DFT results

| compound | functional | remark | result |
|---|---|---|---|
| InSb(110) covered by Ru5Si3(110) | r2SCAN+rVV10 with HSE06 band edges | this method failed a lab check: a barrier's change between two metals on one substrate | electron barrier -0.270 eV; hole barrier 0.358 eV |
| CoO(100) covered by Ti(10-10) | r2SCAN+rVV10 with HSE06 band edges | this method failed a lab check: a barrier's change between two metals on one substrate | electron barrier 2.07 eV; hole barrier 1.54 eV |
| Pt5Ga3 on AlN(000-1) | r2SCAN with HSE06 band edges | this method failed its lab check | electron barrier 3.20 eV; hole barrier 2.40 eV |
| MoSi2N4 monolayer/Ti(10-11) interface | r2SCAN+rVV10 with HSE06 band edges | this method failed a lab check: a barrier's change between two contacts, against spectra | electron barrier -0.035 eV; hole barrier 2.412 eV |
| In2O3(110) (bixbyite type) covered by Rh(001) | r2SCAN+rVV10 with HSE06 band edges | - | electron barrier -0.07 eV |
| Pr2O2Se(0001) covered by W2C(101) | r2SCAN+rVV10 with HSE06 band edges | this method failed a lab check: a barrier's change between two metals on one substrate; 4f levels left out | electron barrier 0.95 eV; hole barrier 2.05 eV |
| AlGaN2(100) [wurtzite (11-20)] covered by HfGe2(010) | r2SCAN+rVV10 with HSE06 band edges | this method failed a lab check: a barrier's change between two metals on one substrate | electron barrier 1.11 eV; hole barrier 3.27 eV |
| SrH2(001) covered by IrGe4(10-10) | r2SCAN+rVV10 with HSE06 band edges | this method failed a lab check: a barrier's change between two metals on one substrate | electron barrier 1.45 eV; hole barrier 2.76 eV |
| LuTaO4(010) covered by Zr2InN(0001) | r2SCAN+rVV10 with HSE06 band edges | this method failed a lab check: a barrier's change between two metals on one substrate | electron barrier 1.07 eV; hole barrier 4.64 eV |
| Mg on AlAs(110) | r2SCAN with HSE06 band edges | this method failed a lab check: a barrier's change between two contacts on one III–V crystal; this method failed a lab check: a barrier's change between two nitrides or other such compounds on Si or Ge | electron barrier 0.822 eV; hole barrier 1.17 eV |
| a-Al0.7P0.3O1.8 gate dielectric on InAs | r2SCAN with hybrid band edges | a learned potential made the glass; this method failed its lab check | electron barrier 4.582 eV; hole barrier 3.776 eV |
| B(10-11) covered by SmRh(111) | r2SCAN+rVV10 with HSE06 band edges | this method failed a lab check: a barrier's change between two metals on one substrate; 4f levels left out | electron barrier 1.27 eV; hole barrier 0.79 eV |
| Au3Zn on 4H-SiC(000-1) | r2SCAN with HSE06 band edges | this method failed its lab check | electron barrier 1.90 eV; hole barrier 1.23 eV |
| Ca4Bi2O(001) covered by TiH2(101) | r2SCAN+rVV10 with HSE06 band edges | this method failed a lab check: a barrier's change between two metals on one substrate | electron barrier 0.54 eV; hole barrier 0.38 eV |
| AlO2H(100) covered by RuAl(110) | r2SCAN+rVV10 with HSE06 band edges | this method failed a lab check: a barrier's change between two metals on one substrate | electron barrier 2.95 eV; hole barrier 4.90 eV |
| HfO2(210) (polar orthorhombic hafnia type) covered by Ir(001) | r2SCAN+rVV10 with HSE06 band edges | - | electron barrier 3.26 eV |